{"compound": "PtC2O4", "space_group": "P21/c", "method": "G0W0+BSE", "optical gap (lowest bright exciton) [eV]": 3.532, "strong-absorption edge at α = 10 × 10⁴ cm⁻¹ [eV]": 3.333, "spectral reflectance at 589 nm [%]": 12.35, "refractive index at 589 nm": 2.084}
{"compound": "C5FeO5", "space_group": "C2/c", "system": "at 6 GPa", "method": "HSE06+BSE", "optical gap (lowest bright exciton) [eV]": 2.862}